First-principles data

| Compound | Space group | System | Theory | Remark | Total magnetic moment per atom [Bohr magnetons per atom] |
|---|---|---|---|---|---|
| Ti3Ni2Cu | Cmmm | - | DFT-r2SCAN | - | 0.00 |
| rhombohedral DyKTe₂ | R3̄m, rhombohedral | - | DFT-HSE06 | - | 1.25 |
| hexagonal SrBa₂I₆ | P6̄2m, hexagonal | - | r²SCAN+rVV10 | - | 0.00 |
| usovite-type Cr₂CuCaBa₂F₁₄ | - | - | r²SCAN+U | - | 0.25 |
| orthorhombic NbGd₃O₄S₃ | Pna2₁, orthorhombic | - | DFT-r2SCAN | - | 0.00 |
| tetragonal NdHSe | P4/nmm, tetragonal | - | r²SCAN+rVV10 | 4f moments left out | 0.00 |
| NpGe3 | P4/mmm | - | DFT (LDA) | - | 0.00 |
| triclinic CuK₄Si₂O₇ | P1̄, triclinic | - | DFT-r2SCAN | - | 0.00 |
| orthorhombic Ir₅Fe₃ | Cmmm, orthorhombic | - | DFT-r2SCAN | - | 0.00 |
| tetragonal Pd₅CrTe | P4/mmm, tetragonal | under 16 GPa pressure | DFT-r2SCAN | - | 0.00 |
| orthorhombic Nb₂NiO₆ | Pbcn, orthorhombic | - | revTPSS | in its own antiferromagnetic order | 0.00 |
| orthorhombic Ir₂Ta | Cmmm, orthorhombic | - | DFT-r2SCAN | - | 0.00 |
| trigonal In₃Au₃Co₃Cu | P3m1, trigonal | - | DFT (LDA) | - | 0.22 |
| TlCuI2Br6 | P-1 | - | r²SCAN+rVV10 | - | 0.00 |
| Co3Ga | Pm-3m | +2% biaxial strain in the (001) plane | DFT-PBEsol | - | 0.98 |
| monoclinic ScMnCa₂O₆ | P2₁/c, monoclinic | - | r²SCAN+U | - | 0.20 |
| tetragonal MgAg₂SiTe₄ | I4̄2m, tetragonal | - | DFT-HSE06 | - | 0.00 |
| Ti2Mn2Co2GeSi | P-4m2 | - | DFT-r2SCAN | - | 0.00 |
| orthorhombic GaNiMgO₄ | Imma, orthorhombic | +1% biaxial strain parallel to (100), zero out-of-plane strain | DFT-PBEsol | - | 0.14 |
| Cs4CeY3S8 | R-3m | - | r²SCAN+rVV10 | - | 0.06 |
| triclinic MoAl₂Te₄ | P1̄, triclinic | - | r²SCAN+rVV10 | - | 0.00 |
| tetragonal Al₂Fe₂Y | I4/mmm, tetragonal | - | DFT-HSE06 | doubtful: it relaxed to a cell whose proportions differ from the given one's by over 8% | 1.06 |
| tetragonal CoGeO₄ | I4₁md, tetragonal | - | DFT-r2SCAN | - | 0.17 |
| hexagonal Al₃MnTiHf₂ | P6mm, hexagonal | - | r²SCAN+rVV10 | doubtful | 0.31 |